HSE06+SOC run on hexagonal K3ScSi2O7 (space group P63/mmc), conduction electrons finished: Seebeck coefficient at 300 K and a carrier concentration of 1e+18 cm⁻³ = -428 uV/K, Seebeck coefficient at 300 K and a carrier concentration of 1e+19 cm⁻³ = -235 uV/K, Seebeck coefficient at 300 K and a carrier concentration of 1e+20 cm⁻³ = -86 uV/K
r2SCAN run on cubic Pd2TiIn (space group Fm-3m), neutral Pd vacancy, Pd-rich finished: energy of formation = 1.43 eV
r2SCAN run on orthorhombic Ba3Cu2Al9 (space group Immm) finished: DOS at EF = 0.27 per eV per atom
a hydrogen-like model (on r2SCAN+rVV10's band mass) run on rhombohedral MgHgSeS (space group R3m), Mg-site Li (remark: a hydrogen-like estimate) finished: acceptor level position above Ev = 0.06 eV, depth of the defect's deepest level from the nearer band edge = 0.06 eV
PBEsol run on tetragonal Cr5Ge3 (space group I4/mcm) finished: average volume per atom = 12.3 Å^3/atom
r2SCAN+U run on monoclinic KFe3(HAsO4)2(AsO4)2 (space group C2/c) finished: magnitude of CQ(H) = 0.255 MHz, H NQR frequency ν_NQR (highest line) = 0.197 MHz
r2SCANh run on orthorhombic KTlBr4 (space group Pnna) finished: magnetic moment per atom = 0.00 μB per atom
r2SCAN run on Rb2VSeCl5 (space group I4mm) finished: average volume per atom = 27.5 Å^3/atom
r2SCAN run on orthorhombic Sr3In2Ga9 (space group Immm) finished: average Bader volume per Sr atom = 19.3 Å3, average Bader volume per In atom = 26.1 Å3, average Bader volume per Ga atom = 22.8 Å3
r2SCAN+U run on CaFeSnF6 (space group P42nm) finished: F 2p electron count per atom (filled states) = 5.7, centroid of the occupied F 2p PDOS (E_VBM = 0) = -4.92 eV
r2SCAN+rVV10 run on cubic Cu3TaSe4(110) grown on cubic KBr(110) finished: interface separation energy = 0.552 J m-2, minimum atom–atom distance between film and substrate = 2.37 Å, interfacial dipole = 1.03 eV
r2SCAN+rVV10 run on orthorhombic BiScO4 (space group Cmmm) finished: magnetic moment per atom = 0.00 μB per atom